Calculated properties

Cu2AlBSe4 (space group I-4) by DFT-r2SCAN → highest mode slope 8.6 cm-1/GPa, highest mode Gruneisen parameter 1.32, least Gruneisen parameter of modes from 50 cm-1 -0.4, bulk modulus 83 GPa
Fr2MnI2Cl4 (space group #139) by PBEsol+SOC → largest spin moment on one atom 3.058 μB, largest orbital moment on one atom, in size 0.011 μB
La5Rh4 (space group #62), (001) face, outermost layer 2 La, subsurface 2 La and Rh by DFT-r2SCAN → work function 2.37 eV
Ba2In2O5 (space group Ima2), Cr on In's site, site 4b at 0.25 0.56 0.03, in the growth that favours it most by r2SCAN with HSE06 band edges (remark: further charges may be stable) → formation energy with Fermi level in mid gap -0.68 eV
Mg2In2Bi (space group #127) by r2SCAN+rVV10 → nearest neighbours (Mg–In) 2.96 Å, nearest neighbours (Bi–Bi) 3.24 Å
TlZrF5 (space group P21/c) by DFT-r2SCAN → electron mass (at 3° from c) 0.63 m_e, electron mass (along b) 1.1 m_e, electron mass (at 3° from the normal to the bc plane) 4.0 m_e
BiScIrO6 (space group #102) by r2SCAN+rVV10 → magnetic moment 0.00 μB/atom
Sc2OCl3 (space group #12) by r2SCAN+rVV10 → hole mass (along b) 7.3 m_e, hole mass (along a) 15 m_e, hole mass (normal to the ab plane) 46 m_e
spinel MgSc2S4 (100)/trigonal Sm2O2S (01-11) junction by r2SCAN+rVV10 with HSE06 band edges (remark: 4f levels left out) → valence offset (film less substrate) -0.871 eV, conduction offset (film less substrate) -2.20 eV
MnPd2Pb (space group #225) by AM05 → magnetic moment 1.04 μB/atom
RbLiHfF6 (space group P312) by PET-MAD-S 1.6 (machine-learned potential) → elastic constant C44 14.68 GPa, Poisson's ratio (Hill average) 0.298, longitudinal speed of sound in a polycrystal 3.344 km/s, transverse speed of sound in a polycrystal 1.794 km/s, elastic Debye temperature 232.1 K
Ti3AlB4 (space group #47) by DFT-r2SCAN → field gradient Vzz (Al) -0.48 ×10²¹ V/m², field gradient's asymmetry (Al) 0.10, quadrupole coupling size (Al) 1.69 MHz, highest NQR line (Al) 0.506 MHz
alpha-quartz GeO2, Y–N complex (Y_{Ge}–N_{O}) by DFT-HSE06 (remark: N_O–Y_Ge can rearrange into a lower defect; the host may rearrange around N_O–Y_Ge(+1); Y_Ge can rearrange into a lower defect) → binding energy (positive if they attract) (Fermi level at mid-gap) 0.52 eV
ZrTa2Al4 (space group I4/mmm) by SG4 → density of states within about 0.2 eV of the Fermi level 0.320 states/eV per atom
BiCu6S6 (space group #8) by DFT-r2SCAN → field gradient Vzz (Bi) 8.15 ×10²¹ V/m², field gradient's asymmetry (Bi) 0.60, quadrupole coupling size (Bi) 83.1 MHz, highest NQR line (Bi) 13.5 MHz
VGeSb (space group #129), (100) face, 5.4 Å film by DFT-HSE06 → density of states within about 0.2 eV of the Fermi level 0.375 states/eV per atom, spin polarisation near the Fermi level -53.10 %, largest spin moment on one atom 2.123 μB
Na3USe4 (space group Cmmm) by r2SCAN+rVV10 → sizes of spin moments (with spin-orbit coupling, U) 1.20 μB
Mg3NSb (space group #221), -1.6% biaxial strain in the (001) plane by vdW-DF-cx → energy relative to the unstrained cell 4.960 meV/atom, mean in-plane stress, positive in tension -2.932 GPa
MgZnSe2 (space group #31) by r2SCAN+rVV10 with HSE06 band edges → p type limit above valence band -0.02 eV, n type limit below conduction band -0.02 eV
AuS (space group #12) by r2SCAN+rVV10 → shear modulus 16.3 GPa, Young's modulus 42.8 GPa, Poisson ratio 0.31, density 8.99 g/cm³, hydrostatic bulk modulus 32.8 GPa, universal anisotropy index 6.1
LiSr2AgO4 (space group P4/mmm), -3% uniaxial strain along [001] by MACE-MPA-0+D3(BJ) (machine-learned potential) → lowest optical phonon at the zone centre (negative if imaginary) 106.5 cm⁻¹
BiCu2GaSe4 (space group #121) by r2SCAN+rVV10 → quadrupole coupling size (Cu) 1.35 MHz, highest NQR line (Cu) 0.674 MHz, field gradient Vzz (Ga) -2.56 ×10²¹ V/m², field gradient's asymmetry (Ga) 0.00, quadrupole coupling size (Ga) 10.6 MHz, highest NQR line (Ga) 5.29 MHz
Hg2SeS (space group #156) by r2SCAN+rVV10 → states at Fermi level with spin-orbit coupling 0.00 per eV per atom
Ruddlesden-Popper Ba2SnO4, O self-interstitial (O_{i}), in the growth that favours it most by r2SCAN with HSE06 band edges (remark: further charges may be stable) → formation energy with Fermi level at valence band top (charge +1) 1.03 eV, formation energy with Fermi level at valence band top (charge 0) 1.97 eV, formation energy with Fermi level at valence band top (charge -1) 4.79 eV, formation energy with Fermi level at valence band top (charge -2) 7.46 eV
CaSO4 (space group #141) by DFT-r2SCAN → bulk modulus 81 GPa [lab value: CaSO4 (anhydrite, Cmcm): bulk modulus 54.9 GPa (single crystal, 298 K, adiabatic)]
BaMgCdF6 (space group Imma) by r2SCAN shifted to the HSE06 gap → onset of direct absorption at 1 per μm 6.89 eV, calculated onset above band gap 0.24 eV, onset of direct absorption at 10 per μm 7.71 eV, direct absorption at 589 nm 0.00 per μm, efficiency of an ideal solar cell 0.5 μm thick by direct absorption 0.0 %
Sc2IrSn (space group #123) by DFT-r2SCAN → mean interband ε2 from 800 to 2500 nm 28
ZnTa2O6 (space group #60), hole-type charge carriers by r2SCAN + spin-orbit coupling → Seebeck coefficient at 900 K (doping 1e+18 per cm³) 807 μV/K, Seebeck coefficient at 900 K (doping 1e+19 per cm³) 609 μV/K, Seebeck coefficient at 900 K (doping 1e+20 per cm³) 411 μV/K, Seebeck coefficient at 900 K (doping 1e+21 per cm³) 217 μV/K
AgAu4ZnAl2 (space group #166) by DFT-r2SCAN (remark: metallic, and in good metals electrons carry most of the heat) → bulk over shear modulus 6.82, longitudinal sound speed 3.52 km/s, transverse sound speed 1.23 km/s, mean sound speed 1.40 km/s, Debye temperature 165 K, minimum lattice thermal conductivity 0.52 W/(m K)
Mn3FeNi2 (space group #123), +3% biaxial strain in the (110) plane by vdW-DF-cx (remark: doubtful: the cells may be in different spin or electronic states, so their differences needn't come from the stated change) → density of states within about 0.2 eV of the Fermi level 0.985 states/eV per atom, spin polarisation near the Fermi level -19.15 %, largest spin moment on one atom 3.467 μB
MgTi2O2(PO4)2 (space group #14), Er substitutional on Mg (Er_{Mg}), in the growth that favours it most by r2SCAN with HSE06 band edges (remark: further charges may be stable) → formation energy with Fermi level in mid gap 0.47 eV
BaSrCa2Si2 (space group Pmn21) by DFT-r2SCAN → shear modulus 23 GPa, Young's modulus 56 GPa